Simulation summary

## PoSe₂ [No. 164], temperature: 300
derived from AMSET without the carriers' screening of phonons (r2SCAN's bands fitted to HSE06's, with spin-orbit coupling), and from the phonons' Boltzmann equation (r2SCAN+rVV10) results
maximum p-type thermoelectric figure of merit at 600 K (κL scaled from 300 K): 0.65

## YAl₆Si₁₈O₂N₃₀ [No. 1]
r²SCAN results
formation energy relative to the convex hull: 101 meV per atom
E_coh: 5.93 eV per atom
ρ: 3.28 g/cc

## Cu₂NiO₄ [No. 15]
r2SCAN+U results
remark: without scattering by spins
a-axis lattice thermal conductivity κ_lat at room temperature (r2SCAN+U, phonon BTE): 7.48 W/(m K)
lattice thermal conductivity along the b axis at room temperature (BTE, r2SCAN+U): 8.43 W/(m K)
r²SCAN+U Boltzmann transport lattice thermal conductivity κ_lat along [001] at room temperature: 7.47 W/(m K)
phonon thermal conductivity κph in the direction where it is highest, from the Boltzmann equation with r2SCAN+U at room temperature: 9.09 W/(m K)
orientation-averaged κph at room temperature with all elements monoisotopic (Boltzmann transport, r2SCAN with a Hubbard U correction): 8.29 W/(m K)

## Mg₆ZrSn [No. 38]
r²SCAN results
⟨V_Bader⟩(Mg): 12.7 Å^3
⟨V_Bader⟩(Zr): 47.6 Å^3
⟨V_Bader⟩(Sn): 47.9 Å^3

## MgZn₄S₃Te₂ [No. 44]
GGA-PBEsol results
lowest q = 0 optical phonon frequency ν_opt (minus sign if imaginary): 38.33 cm⁻¹

## Zn₂SiGeP₄ [No. 6], (1,1) superlattice
HSE06 results
remark: doubtful: it includes the strain energy of another functional's geometry
ΔHf: -0.20 eV per atom

## sulvanite-type copper tantalum sulfide
r²SCAN results
remark: signs depend on the cell's orientation
linear EO (Pockels) coefficient r41: 0.67 pm/V

## Mg₂As [No. 139]
r²SCAN results
Fermi-level density of states: 0.16 per eV per atom

## Na4Pa3NbN8 [R-3m]
r2SCAN shifted to the HSE06 gap+SOC results
calculated absorption onset relative to the band gap: 0.49 eV
photon energy at which the direct absorption coefficient reaches 10 μm⁻¹: 2.93 eV
α_dir(589 nm): 0.00 per μm
ideal solar cell efficiency for a 0.5 μm thick absorber with direct absorption only: 8.8 %

## boron nitride [No. 216]
r²SCAN results
ρ: 3.50 g/cc
E_coh: 6.81 eV per atom
experiment: density 3.48 g/cm³ (cubic, theoretical full density), cohesive energy 309 kcal/mol (cubic, four-coordinate structure)

## W₃MoO₁₂ [No. 107], external pressure of 12 GPa
r²SCAN results
calculated minimum direct band gap: 0.742 eV

## BeZnCdTe3 [Cc]
r²SCAN results
bulk modulus B0: 49 GPa

## Ba₂H₂Se [No. 164], at a temperature of 300 K
r2SCAN+rVV10 results
a-axis lattice thermal conductivity of a single 100 nm grain: 5.3 W/(m K)
κL ∥ b (within one 100 nm grain): 5.3 W/(m K)
intragranular κ_lat along the c axis (grain size 100 nm): 4.6 W/(m K)

## Y₂Pd₅Zn₂In [No. 127]
r²SCAN results
Re(ε) at 633 nm: -7.8
imaginary part of the dielectric function at 633 nm: 16

## C₉H₁₃NOS₂ [No. 11]
r2SCAN+rVV10 results
⟨V_Bader⟩(C): 8.0 Å^3
⟨V_Bader⟩(H): 6.4 Å^3
⟨V_Bader⟩(O): 17.6 Å^3
⟨V_Bader⟩(N): 10.7 Å^3
⟨V_Bader⟩(S): 28.4 Å^3

## Nb₆GaC₄(130) surface [No. 63]
r²SCAN results
work function φ: 4.04 eV